Computed values

When Rb$_2$Sc$_2$F$_4$Br$_3$Cl (I4mm, no. 107) is calculated with MACE-MPA-0 (machine-learned potential), the cell volume (Z = 2) is 618.1 Å³ and the volume per atom is 25.75 Å³.
When In2Ga5N7 (I-4m2) is calculated with GFN1-xTB (tight binding), the cell volume V is 391.0 Å³ and the number of atoms in the cell is 28.
When rubidium palladium hydride (Rb$_2$PdH$_2$) (I4/mmm, no. 139) is calculated with MACE-MPA-0 (machine-learned potential), the cell volume is 239.2 Å³ and the number of formula units Z is 2.
We ran DFT-PBEsol on Mo$_2$BC (Cmcm, no. 63) and found that its cell volume V (16 atoms) is 162.7 Å³.